Computed values

Task: estimate the DFT-HSE06 result for the (O_As + As_Ga) complex in AsGa.
Answer: (1+/1-) level relative to the valence band maximum 1.24 eV and (1+/1-) level's depth below the conduction band minimum 0.11 eV

Q: What does r2SCAN with HSE06 band edges give for the point defect N_O in tetragonal GeO5Sr3 (P4/ncc, no. 130) (Wyckoff position 16g (0.16, 0.58, 0.4))?
A: The (1+/0) level relative to the valence band maximum is 0.72 eV, the (1+/0) level's depth below the conduction band minimum is 3.90 eV, the (0/1-) level relative to the valence band maximum is 1.48 eV and the (0/1-) level's depth below the conduction band minimum is 3.15 eV.

Q: What does r2SCAN+rVV10 with HSE06 band edges give for the point defect Al_Ti in orthorhombic Ba2S4Ti (Pnma, no. 62) (remark: further charges may be stable)?
A: The (1+/1-) level relative to the valence band maximum is 0.80 eV and the (1+/1-) level's depth below the conduction band minimum is 2.15 eV.

Task: estimate the DFT-HSE06 result for the point defect C_i in a-O-Ta (28.6 at.% Ta, balance O) (avg. over sites) (remark: this method failed its lab check; a learned potential made the glass).
Answer: (4+/3+) level relative to the valence band maximum 4.05 eV, (4+/3+) level's depth below the conduction band minimum 0.83 eV, (3+/2+) level relative to the valence band maximum 2.04 eV, (3+/2+) level's depth below the conduction band minimum 2.84 eV, (2+/1+) level relative to the valence band maximum 4.00 eV and (2+/1+) level's depth below the conduction band minimum 0.88 eV